[r2SCAN] Fe9SnSi2 (No. 71) (remark: doubtful): volume of the conventional unit cell = 289.3 Å³, number of formula units Z = 2, volume per atom = 12.06 Å³
[r2SCAN] gamma-copper(I) iodide: unit cell volume (8 atoms) = 218.1 Å³
[r2SCAN] BaScSnSe (No. 63): unit-cell volume (16 atoms) = 473.3 Å³, volume per atom = 29.58 Å³
[PET-OMat-S (machine-learned potential)] Nb3Ag (No. 221): unit cell volume = 72.60 Å³, number of atoms in the cell = 4, volume per atom = 18.15 Å³
[PBEsol] magnesium selenide (No. 59): cell volume V = 337.4 Å³, number of formula units Z = 6
[revPBE] Cs2Ba3(P2O7)2 (P212121): cell volume = 1779 Å³, number of formula units Z = 4
[GFN1-xTB (tight binding)] GaAl2P3 (No. 119): unit cell volume (Z = 2) = 261.2 Å³
[PBEsol+U] Zr3HfO8 (No. 215): cell volume V = 131.0 Å³, number of formula units Z = 1